With r2SCAN+D3(BJ), we obtain for a free-standing 2D crystal of GeGaSbSe (space group No. 156) (2-layer stack) (remark: doubtful) a surface ionization energy of 5.13 eV.
With hybrid DFT (HSE06), we obtain for antifluorite magnesium germanide (space group No. 225) (+2% isotropic strain within the (111) plane) a calculated minimum direct band gap of 1.405 eV, an elastic strain energy of 6.984 meV/atom and a ⟨σ<sub>∥</sub>⟩ (tension positive) of 2.484 GPa. Measurements on unstrained Mg2Ge (Fm-3m) find a smallest direct gap of 1.64 eV.
Calculations on clinopyroxene ZnCaGe<sub>2</sub>O<sub>6</sub> (space group No. 15) with DFT (r2SCAN) yield a mean on-site force constant Φ<sub>ii</sub> of Ca of 121 N/m, a mean on-site force constant Φ<sub>ii</sub> of Zn of 134 N/m, a mean on-site force constant Φ<sub>ii</sub> of Ge of 578 N/m and a mean on-site force constant Φ<sub>ii</sub> of O of 253 N/m.
With DFT (PBEsol), we obtain for Ba substituting for La in LaSc5Al4 (space group P4/mmm) (1 in 4) a N(E) within ~0.4 eV of E<sub>F</sub> of 0.679 states/eV per atom.
Calculations on SnHfCu (space group No. 186) with DFT (PBEsol) yield a phonon contribution to the basal-plane electrical resistivity at room temperature of 64.74 micro-ohm cm, a c-axis electron-phonon resistivity at room temperature of 16.33 micro-ohm cm, a λ of 0.278 and an electron mean free path at room temperature of 7.470 nm.
With DFT (r2SCAN), we obtain for NiBaGe<sub>3</sub> (space group No. 107) a NN Ni–Ge separation of 2.44 Å and a NN Ba–Ge separation of 3.30 Å.
With r2SCAN with HSE06 band edges, we obtain for Ti5Sn3 on Si(111) (remark: this method failed its lab check) a Schottky barrier to the conduction band of 0.31 eV and a Schottky barrier to the valence band of 0.80 eV.
With DFT (r2SCAN), we obtain for CdMgSe<sub>2</sub> (space group No. 115) a theoretical density of 4.46 g/cc, an energy above the lowest-energy combination of other phases of 4 meV/atom and an atomization energy per atom of 3.08 eV per atom.
Calculations on electron transport in Nb<sub>3</sub>SnS<sub>6</sub> (space group No. 193) with r2SCAN+SOC (remark: The undoped crystal's own electrons and holes change the coefficient by 10 μV/K or more up to 10²¹ per cm³ at 300 K, up to 10²¹ at 600 K and up to 10²¹ at 900 K, and the second set's often at heavier doping and lower temperature too. Those values, of which some even have their sign reversed, hang on the overlap, and on giving electrons and holes the same relaxation time. r2SCAN can close a real gap. HSE06 gives these bands no gap) yield a S at carrier concentration 1e+18 cm⁻³ and T = 900 K of 40 μV/K, a S at carrier concentration 1e+19 cm⁻³ and T = 900 K of 40 μV/K, a S at carrier concentration 1e+20 cm⁻³ and T = 900 K of 40 μV/K and a S at carrier concentration 1e+21 cm⁻³ and T = 900 K of 47 μV/K.
Calculations on AlCo<sub>4</sub>Si<sub>3</sub> (space group No. 146) with DFT (r2SCAN) yield a shear modulus of elasticity of 130 GPa and an E of 324 GPa.
With DFT (r2SCAN), we obtain for WTi<sub>8</sub>Sb<sub>2</sub> (space group No. 71) a Fermi-level DOS including spin-orbit effects of 0.64 per eV per atom.
With r2SCAN+SOC, we obtain for holes in SrCeO3 (space group Pnma) a S at carrier concentration 1e+18 cm⁻³ and T = 300 K of 666 μV/K, a S at carrier concentration 1e+19 cm⁻³ and T = 300 K of 469 μV/K, a S at carrier concentration 1e+20 cm⁻³ and T = 300 K of 283 μV/K and a S at carrier concentration 1e+21 cm⁻³ and T = 300 K of 131 μV/K.